| Compound | Space group | Method | Result |
|---|---|---|---|
| orthorhombic TiWSi₂O₈ | Imm2 | r²SCAN+rVV10 | volume of the unit cell (24 atoms) 222.9 Å³; volume per atom 9.287 Å³ |
| monoclinic Ta₅Rh | C2/m | HSE | volume of the unit cell (12 atoms) 206.1 Å³ |